When Hg6STe5 in P3m1, No. 156 is calculated with r²SCAN, the formation energy is -0.16 eV per atom.
We ran PBEsol+DMFT on PtRu in R-3m and found that its largest lasting moment of a d shell in the paramagnet is 0.242 μB, its largest instantaneous moment of a d shell is 1.617 μB and its mass enhancement of the quasiparticles is 1.183.